First-principles data

| compound | symmetry | system | theory | result |
|---|---|---|---|---|
| Ba3SeS2 | Immm | at 600 K | r2SCAN+rVV10 | cutoff frequency for 50% of the phonon heat transport in 100 nm grains 53 1/cm; cutoff frequency for 90% of the phonon heat transport in 100 nm grains 98 1/cm |
| Pt3Cu3Zn2 | Pmmm | - | r²SCAN | worst-axis resistivity scaling figure of merit ρ0 × λ 13.8 ×10⁻¹⁶ Ω m² |